Cd<sub>2</sub>Sn<sub>2</sub>AsSb<sub>3</sub> (C2) was studied in GAM, where its conventional cell volume equals 581.9 Å³ and its number of formula units Z equals 2. Ni<sub>2</sub>InSb (P-6m2) was studied in r2SCAN, where its unit-cell volume (4 atoms) equals 68.28 Å³ and its volume per atom equals 17.07 Å³. Within r2SCAN, Rb<sub>2</sub>MoO<sub>4</sub> (Fd-3m) is found to have a cell volume V (56 atoms) of 1096 Å³ and a volume per atom of 19.58 Å³. Within SevenNet-0 (machine-learned potential), L10 CoPt is found to have a unit cell volume of 27.16 Å³ and a number of atoms in the cell of 2.